DFT results

LDA gives orthorhombic InLuS3 (space group Cmc21, orthorhombic) a volume of the conventional unit cell (Z = 4) of 469.9 Å³.
LDA predicts that tetragonal InPSc2Y (space group P4/mmm, tetragonal) has a volume of the conventional unit cell (5 atoms) of 118.4 Å³.
r2SCAN gives tetragonal Ge2Ni9S2 (space group I-4m2, tetragonal) a volume of the conventional unit cell of 310.7 Å³ and a number of atoms in the cell of 26.
PET-MAD-S 1.6+D3(BJ) (machine-learned potential) gives zinc-blende AlP (space group F-43m) a volume of the conventional unit cell (Z = 4) of 161.9 Å³.
PET-MAD-S 1.6 (machine-learned potential) predicts that stillwellite-type lead borophosphate has a volume of the conventional unit cell of 286.2 Å³, a number of formula units Z of 3 and a volume per atom of 11.92 Å³.
r2SCAN gives tetragonal Al2Sr (space group P4/nmm, tetragonal) a volume of the conventional unit cell (6 atoms) of 157.7 Å³.
PBEsol predicts that orthorhombic NiPdSi2 (space group Pmc21, orthorhombic) has a volume of the conventional unit cell (8 atoms) of 105.4 Å³.
PBEsol predicts that triclinic InSb2Sc5Te4 (space group P1, triclinic) has a volume of the conventional unit cell of 309.7 Å³ and a number of atoms in the cell of 12.
PBEsol gives rhombohedral AlPdSr2 (space group R3m, rhombohedral) a volume of the conventional unit cell (hexagonal axes) of 397.2 Å³ and a number of formula units Z of 3.
PBEsol gives orthorhombic Re7W (space group Pmmm, orthorhombic) a volume of the conventional unit cell of 118.2 Å³, a number of atoms in the cell of 8 and a volume per atom of 14.77 Å³.
r2SCAN gives monoclinic Pd2Sn2TiZr (space group Pm, monoclinic) a volume of the conventional unit cell of 492.5 Å³, a number of formula units Z of 4 and a volume per atom of 20.52 Å³.
LDA gives rhombohedral BaCl6KRbSr (space group R3, rhombohedral) a volume of the conventional unit cell (hexagonal axes) of 936.7 Å³ and a number of formula units Z of 3.
r2SCAN-L predicts that delta-tantalum nitride (space group Fm-3m, cubic) has a volume of the conventional unit cell of 86.00 Å³ and a number of atoms in the cell of 8.
LDA predicts that diamond cubic silicon (space group Fd-3m, cubic) has a volume of the conventional unit cell of 157.6 Å³, a number of atoms in the cell of 8 and a volume per atom of 19.70 Å³.
r2SCAN gives rhombohedral Cd3SSe4Sn2 (space group R3m, rhombohedral) a volume of the conventional unit cell (hexagonal axes) of 724.5 Å³ and a number of atoms in the cell of 30.
r2SCAN gives rhombohedral AsClSr2 (space group R-3m, rhombohedral) a volume of the conventional unit cell (hexagonal axes, 12 atoms) of 375.5 Å³.
PET-OMat-S (machine-learned potential) predicts that WV2TaC4 (space group R3m) has a volume of the conventional unit cell (hexagonal axes, 24 atoms) of 239.7 Å³ and a volume per atom of 9.989 Å³.
MACE-MPA-0 (machine-learned potential) predicts that rhombohedral Al2AsGa2Sb3 (space group R3m, rhombohedral) has a volume of the conventional unit cell (hexagonal axes, 24 atoms) of 680.4 Å³.
r2SCAN predicts that LaYAg2O2 (space group Imma) has a volume of the conventional unit cell of 476.3 Å³, a number of atoms in the cell of 24 and a volume per atom of 19.84 Å³.
PBEsol predicts that tetragonal gadolinium cuprate (space group I4/mmm, tetragonal) has a volume of the conventional unit cell (Z = 2) of 175.0 Å³.
HSE06 gives tetragonal LiMgRbSe2 (space group I-4m2, tetragonal) a volume of the conventional unit cell (Z = 2) of 264.1 Å³.
HSE06+D3 predicts that monoclinic As2BiSbSe2Te4 (space group Pm, monoclinic) has a volume of the conventional unit cell of 581.8 Å³, a number of atoms in the cell of 20 and a volume per atom of 29.09 Å³.
rev-vdW-DF2 gives tetragonal Pt2Sn (space group I4/mmm, tetragonal) a volume of the conventional unit cell (6 atoms) of 116.7 Å³ and a volume per atom of 19.45 Å³.
Stillinger-Weber (force field) gives cubic Cd3Se4Zn (space group P-43m, cubic) a volume of the conventional unit cell of 211.2 Å³ and a number of atoms in the cell of 8.
r2SCAN+D3(BJ)+SOC gives Cu2Hg2Ga2TeS5 (space group P1) a volume of the conventional unit cell of 261.3 Å³ and a number of formula units Z of 1.
rigid-ion Morse (force field) predicts that trigonal MgMnO2 (space group P3m1, trigonal) (remark: not the ground state) has a volume of the conventional unit cell (4 atoms) of 51.83 Å³.
BEEF-vdW gives monoclinic S2Se4SnTiZr (space group Cm, monoclinic) a volume of the conventional unit cell of 476.7 Å³ and a number of atoms in the cell of 18.
r2SCAN+rVV10 predicts that rhombohedral Br6LaNa2Tl (space group R3, rhombohedral) has a volume of the conventional unit cell (hexagonal axes) of 1006 Å³ and a number of atoms in the cell of 30.
r2SCAN gives cubic Ta12TiW2Zr (space group Fm-3, cubic) a volume of the conventional unit cell of 1170 Å³ and a number of formula units Z of 4.
r2SCAN+U gives Cs2KMoF6 (space group Fm-3m) a volume of the conventional unit cell (Z = 4) of 783.6 Å³.
r2SCAN-L predicts that Nb2In (space group I4/mmm) has a volume of the conventional unit cell of 116.8 Å³, a number of formula units Z of 2 and a volume per atom of 19.46 Å³.
LDA predicts that triclinic Al3As4GaMg4O4 (space group P1, triclinic) has a volume of the conventional unit cell (16 atoms) of 261.4 Å³ and a volume per atom of 16.34 Å³.